crystal  space group  system  functional  900 K Seebeck coefficient when doped to 1e+18 carriers per cubic centimeter [μV K⁻¹]  900 K Seebeck coefficient when doped to 1e+19 carriers per cubic centimeter [μV K⁻¹]  900 K Seebeck coefficient when doped to 1e+20 carriers per cubic centimeter [μV K⁻¹]  900 K Seebeck coefficient when doped to 1e+21 carriers per cubic centimeter [μV K⁻¹]
CuGa3As2Te2  P-4m2, tetragonal  holes  HSE06+SOC  488  418  243  113